{"compound": "Sr2LaOsO6", "space_group": "Pc, No. 7", "method": "DFT (r2SCAN)", "theoretical density [g/cm3]": 6.80, "energy of cohesion [eV atom⁻¹]": 5.92}
{"compound": "Cs3BP2", "space_group": "Immm, No. 71", "method": "DFT (PBE)", "theoretical density [g/cm3]": 3.34, "decomposition energy (negative if stable) [meV per atom]": 12, "energy of cohesion [eV atom⁻¹]": 2.97, "expt.": "Cs3BP2 (phase not stated): density 3.548 g/cm³ (single crystal, calculated from X-ray cell)"}